Compound  Symmetry  Theory  Result
AgZn2GaS4  I-42m, tetragonal  HSE06  theoretical E_g^dir 2.65 eV; calculated density 4.35 g/cm^3; energy above the lowest-energy combination of other phases 8 meV/atom
SrBiIn2O6  R3, rhombohedral  r2SCAN  theoretical E_g^dir 0.61 eV; theoretical E_g (with SOC) 0.38 eV
NiSnTeO6  P-31c  HSE06  theoretical E_g^dir 3.85 eV; theoretical E_g (with SOC) 3.49 eV
antimony orthophosphate  P21/m, monoclinic  GW (G0W0 from r2SCAN)  theoretical E_g^dir 7.02 eV; QP weight at the VBM 0.81; Z_CBM 0.84; theoretical E_g (with SOC) 6.59 eV; theoretical E_g^dir (with SOC) 6.96 eV
C19H16O3  P-1, triclinic  HSE06  theoretical E_g^dir 2.35 eV; theoretical E_g (with SOC) 2.35 eV
C8H12Br4  P21/c, monoclinic  HSE06  theoretical E_g^dir 5.97 eV; theoretical E_g (with SOC) 5.84 eV
NaBaIrF6  P312, trigonal  HSE06  theoretical E_g^dir 4.76 eV; theoretical E_g (with SOC) 4.35 eV; theoretical E_g^dir (with SOC) 4.37 eV
LaAgAsF  P4/nmm  HSE06  theoretical E_g^dir 0.48 eV; theoretical E_g (with SOC) 0.30 eV; theoretical E_g^dir (with SOC) 0.37 eV